| compound | symmetry | theory | result |
|---|---|---|---|
| Rb<sub>2</sub>MnSnSe<sub>4</sub> | Fddd, No. 70 | r2SCAN+rVV10 | rubidium 4p occupation number per atom 6.0; occupied Rb 4p band center relative to the valence band maximum -10.79 eV; manganese 3d occupation number per atom 5.3; occupied Mn 3d band center relative to the valence band maximum -2.43 eV; tin 5s occupation number per atom 1.2; occupied Sn 5s band center relative to the valence band maximum -8.03 eV |
| Sr2InBiN | P4/mmm | r2SCAN+rVV10 | bismuth 6p occupation number per atom 4.4; centre of gravity of the occupied Bi 6p states with respect to the Fermi energy -1.93 eV; nitrogen 2p occupation number per atom 4.4; centre of gravity of the occupied N 2p states with respect to the Fermi energy -2.48 eV |
| YWO4Cl | C2/m | DFT (r2SCAN) | yttrium 4d occupation number per atom 1.1; occupied Y 4d band center relative to the valence band maximum -3.18 eV; tungsten 5d occupation number per atom 3.1; occupied W 5d band center relative to the valence band maximum -4.50 eV; oxygen 2p occupation number per atom 4.8; occupied O 2p band center relative to the valence band maximum -2.95 eV |
| AgNTe<sub>2</sub> | Cmmm, No. 65 | r2SCAN+rVV10 | silver 4d occupation number per atom 9.8; centre of gravity of the occupied Ag 4d states with respect to the Fermi energy -4.77 eV; nitrogen 2p occupation number per atom 3.0; centre of gravity of the occupied N 2p states with respect to the Fermi energy -6.87 eV; tellurium 5s occupation number per atom 1.9; centre of gravity of the occupied Te 5s states with respect to the Fermi energy -11.25 eV |
| Sc<sub>4</sub>AgAl<sub>3</sub> | I4/mmm, No. 139 | DFT (r2SCAN) | scandium 3d occupation number per atom 1.9; centre of gravity of the occupied Sc 3d states with respect to the Fermi energy -1.73 eV; silver 4d occupation number per atom 9.7; centre of gravity of the occupied Ag 4d states with respect to the Fermi energy -5.25 eV; aluminum 3p occupation number per atom 2.6; centre of gravity of the occupied Al 3p states with respect to the Fermi energy -2.41 eV |
| CoPtZn<sub>2</sub> | P4/mmm, No. 123 | DFT (r2SCAN) | cobalt 3d occupation number per atom 7.9; centre of gravity of the occupied Co 3d states with respect to the Fermi energy -2.43 eV; platinum 5d occupation number per atom 9.3; centre of gravity of the occupied Pt 5d states with respect to the Fermi energy -3.71 eV; zinc 3d occupation number per atom 10; centre of gravity of the occupied Zn 3d states with respect to the Fermi energy -7.58 eV |
| PtAlTeO6 | P42nm | DFT (r2SCAN) | platinum 5d occupation number per atom 7.6; centre of gravity of the occupied Pt 5d states with respect to the Fermi energy -5.21 eV; aluminum 3p occupation number per atom 0.6; centre of gravity of the occupied Al 3p states with respect to the Fermi energy -6.77 eV; tellurium 5s occupation number per atom 1.2; centre of gravity of the occupied Te 5s states with respect to the Fermi energy -10.69 eV |
| Sc<sub>5</sub>Rh<sub>6</sub>Cu | Immm, No. 71 | DFT (r2SCAN) | scandium 3d occupation number per atom 1.8; centre of gravity of the occupied Sc 3d states with respect to the Fermi energy -2.61 eV; rhodium 4d occupation number per atom 8.5; centre of gravity of the occupied Rh 4d states with respect to the Fermi energy -2.59 eV; copper 3d occupation number per atom 9.7; centre of gravity of the occupied Cu 3d states with respect to the Fermi energy -2.29 eV |
| Mg<sub>2</sub>In<sub>3</sub>Sn<sub>2</sub> | P-1, No. 2 | DFT (r2SCAN) | indium 5s occupation number per atom 1.4; centre of gravity of the occupied In 5s states with respect to the Fermi energy -4.86 eV; indium 5p occupation number per atom 2.1; centre of gravity of the occupied In 5p states with respect to the Fermi energy -3.60 eV; tin 5s occupation number per atom 1.6; centre of gravity of the occupied Sn 5s states with respect to the Fermi energy -6.74 eV |
| Cs<sub>3</sub>Tl(SO<sub>4</sub>)<sub>2</sub> | P-3m1, No. 164 | DFT (r2SCAN) | sulfur 3p occupation number per atom 1.2; occupied S 3p band center relative to the valence band maximum -5.68 eV; oxygen 2p occupation number per atom 5.0; occupied O 2p band center relative to the valence band maximum -2.42 eV |
| Pd2Pt6Al | P42/mnm | DFT (r2SCAN) | palladium 4d occupation number per atom 9.2; centre of gravity of the occupied Pd 4d states with respect to the Fermi energy -3.06 eV; platinum 5d occupation number per atom 9.0; centre of gravity of the occupied Pt 5d states with respect to the Fermi energy -3.33 eV; aluminum 3p occupation number per atom 2.1; centre of gravity of the occupied Al 3p states with respect to the Fermi energy -4.67 eV |
| Ca3LaTl4 | R-3m | DFT (r2SCAN) | lanthanum 5d occupation number per atom 2.2; centre of gravity of the occupied La 5d states with respect to the Fermi energy -2.19 eV; lanthanum 4f occupation number per atom 0.2; centre of gravity of the occupied La 4f states with respect to the Fermi energy -0.97 eV; thallium 6s occupation number per atom 1.6; centre of gravity of the occupied Tl 6s states with respect to the Fermi energy -6.68 eV |
| MnScInTe3 | P21/m | r2SCAN+rVV10 | manganese 3d occupation number per atom 5.5; occupied Mn 3d band center relative to the valence band maximum -3.82 eV; scandium 3d occupation number per atom 1.7; occupied Sc 3d band center relative to the valence band maximum -2.62 eV; indium 5s occupation number per atom 1.9; occupied In 5s band center relative to the valence band maximum -3.80 eV |
| Rb3Nd2PmS6 | C2/m | r2SCAN+rVV10 | rubidium 4p occupation number per atom 6.0; occupied Rb 4p band center relative to the valence band maximum -9.94 eV; neodymium 5d occupation number per atom 1.8; promethium 5d occupation number per atom 1.8; sulfur 3p occupation number per atom 4.9; occupied S 3p band center relative to the valence band maximum -1.22 eV |
| Y5Sn3P | P63/mcm | DFT (r2SCAN) | phosphorus 3p occupation number per atom 3.8; centre of gravity of the occupied P 3p states with respect to the Fermi energy -2.84 eV |
| NaCa3MgFeSi4O14 | No. 1 | r2SCAN+U | iron 3d occupation number per atom 5.7; occupied Fe 3d band center relative to the valence band maximum -5.17 eV; silicon 3p occupation number per atom 0.9; occupied Si 3p band center relative to the valence band maximum -3.79 eV; oxygen 2p occupation number per atom 5.2; occupied O 2p band center relative to the valence band maximum -2.24 eV |
| Rh<sub>4</sub>Zn<sub>3</sub>Ge | I4/mmm, No. 139 | DFT (r2SCAN) | rhodium 4d occupation number per atom 8.6; centre of gravity of the occupied Rh 4d states with respect to the Fermi energy -2.42 eV; zinc 3d occupation number per atom 10; centre of gravity of the occupied Zn 3d states with respect to the Fermi energy -7.06 eV; germanium 4s occupation number per atom 1.4; centre of gravity of the occupied Ge 4s states with respect to the Fermi energy -9.81 eV |
| Mg<sub>4</sub>NiSb | Immm, No. 71 | DFT (r2SCAN) | nickel 3d occupation number per atom 9.1; centre of gravity of the occupied Ni 3d states with respect to the Fermi energy -2.06 eV; antimony 5s occupation number per atom 1.9; centre of gravity of the occupied Sb 5s states with respect to the Fermi energy -9.99 eV; antimony 5p occupation number per atom 4.7; centre of gravity of the occupied Sb 5p states with respect to the Fermi energy -3.45 eV |
| ZrTaSe<sub>4</sub> | P2/m, No. 10 | r2SCAN+rVV10 | zirconium 4d occupation number per atom 2.8; tantalum 5d occupation number per atom 3.7; selenium 4p occupation number per atom 4.4; centre of gravity of the occupied Se 4p states with respect to the Fermi energy -3.51 eV |
| CeRhAsN | P4/nmm, No. 129 | DFT (r2SCAN) | cerium 5d occupation number per atom 1.7; centre of gravity of the occupied Ce 5d states with respect to the Fermi energy -3.46 eV; cerium 4f occupation number per atom 1.0; centre of gravity of the occupied Ce 4f states with respect to the Fermi energy -1.85 eV; rhodium 4d occupation number per atom 8.2; centre of gravity of the occupied Rh 4d states with respect to the Fermi energy -3.45 eV |
| VCo<sub>5</sub>Ga<sub>2</sub> | I4/mmm, No. 139 | DFT (r2SCAN) | gallium 4p occupation number per atom 2.6; centre of gravity of the occupied Ga 4p states with respect to the Fermi energy -4.44 eV |
| Y<sub>2</sub>AgSi<sub>2</sub> | P4/mbm, No. 127 | DFT (r2SCAN) | yttrium 4d occupation number per atom 2.2; centre of gravity of the occupied Y 4d states with respect to the Fermi energy -2.17 eV; silver 4d occupation number per atom 9.7; centre of gravity of the occupied Ag 4d states with respect to the Fermi energy -4.99 eV; silicon 3p occupation number per atom 3.1; centre of gravity of the occupied Si 3p states with respect to the Fermi energy -2.71 eV |
| ScTaB<sub>4</sub> | P6/mmm, No. 191 | DFT (r2SCAN) | scandium 3d occupation number per atom 2.0; centre of gravity of the occupied Sc 3d states with respect to the Fermi energy -3.20 eV; tantalum 5d occupation number per atom 3.8; centre of gravity of the occupied Ta 5d states with respect to the Fermi energy -4.65 eV; boron 2p occupation number per atom 2.5; centre of gravity of the occupied B 2p states with respect to the Fermi energy -5.42 eV |
| Ni<sub>3</sub>PtO<sub>6</sub> | P2<sub>1</sub>/c, No. 14 | r2SCAN+U | nickel 3d occupation number per atom 8.1; centre of gravity of the occupied Ni 3d states with respect to the Fermi energy -3.37 eV; platinum 5d occupation number per atom 7.4; centre of gravity of the occupied Pt 5d states with respect to the Fermi energy -4.36 eV; oxygen 2p occupation number per atom 5.0; centre of gravity of the occupied O 2p states with respect to the Fermi energy -3.79 eV |